First-principles data

At the r²SCAN level, Na2Pt3Ga [R-3m] shows a DOS at the Fermi level of 0.34 per eV per atom.
At the r2SCAN+U level, orthorhombic Cu2RhF6 [Pnnm, orthorhombic] shows a DOS at the Fermi level of 0.38 per eV per atom.
According to r²SCAN, tetragonal SrPdZnGa2 [I-4m2, tetragonal] has a DOS at the Fermi level of 0.54 per eV per atom.
At the r²SCAN level, monoclinic Ag5Sn [C2, monoclinic] shows a DOS at the Fermi level of 0.29 per eV per atom.
According to r²SCAN, orthorhombic Hf3ZnO [Cmcm, orthorhombic] has a DOS at the Fermi level of 0.51 per eV per atom.
According to r²SCAN, MoCr3Rh4 [I4/mmm] has a DOS at the Fermi level of 0.81 per eV per atom.
At the r²SCAN level, tetragonal Pd3Ge [I4/mcm, tetragonal] shows a DOS at the Fermi level of 0.15 per eV per atom.
According to r2SCAN+rVV10, Rb3AcTh2Te6 [C2/m] has a DOS at the Fermi level of 0.59 per eV per atom.
At the r²SCAN level, IrPdSn4 [P4/mmm] shows a DOS at the Fermi level of 0.31 per eV per atom.
According to r²SCAN, orthorhombic Hf3Ga3Al2 [Cmcm, orthorhombic] has a DOS at the Fermi level of 0.31 per eV per atom.
At the r²SCAN level, monoclinic La2AuZn2 [C2/m, monoclinic] shows a DOS at the Fermi level of 0.70 per eV per atom.
According to r2SCAN+U, Cu3MgCr4O12 [Im-3] has a DOS at the Fermi level of 0.51 per eV per atom.
According to r²SCAN, Hf3ZnGa3 [C2/m] has a DOS at the Fermi level of 0.40 per eV per atom.
According to r²SCAN, Ti2TaGaC2 [P63/mmc] has a DOS at the Fermi level of 0.35 per eV per atom.
At the r²SCAN level, Sc6Zn3Al [P21/m] shows a DOS at the Fermi level of 0.74 per eV per atom.
According to r²SCAN, monoclinic BaCuZnP2 [C2/m, monoclinic] has a DOS at the Fermi level of 0.30 per eV per atom.
According to r²SCAN, FePd2 [I4/mmm] has a DOS at the Fermi level of 0.58 per eV per atom.
At the r²SCAN level, monoclinic SrMg9Ga3 [C2/m, monoclinic] shows a DOS at the Fermi level of 0.38 per eV per atom.
According to r²SCAN, orthorhombic CaPtZn [Pnma, orthorhombic] has a DOS at the Fermi level of 0.33 per eV per atom.
According to r²SCAN, orthorhombic Zr3MnB7 [Cmcm, orthorhombic] has a DOS at the Fermi level of 0.21 per eV per atom.
According to r²SCAN, tetragonal La2YPt4Ge3 [P-4m2, tetragonal] has a DOS at the Fermi level of 0.68 per eV per atom.
According to r2SCAN+rVV10, Fr3Cu2Cl6 [I4/mmm] has a DOS at the Fermi level of 0.13 per eV per atom.
According to r²SCAN, hexagonal Pd6AlSb2 [P-62m, hexagonal] has a DOS at the Fermi level of 0.18 per eV per atom.
At the r²SCAN level, tetragonal Sr2NiCu3Sn4 [P-4m2, tetragonal] shows a DOS at the Fermi level of 0.45 per eV per atom.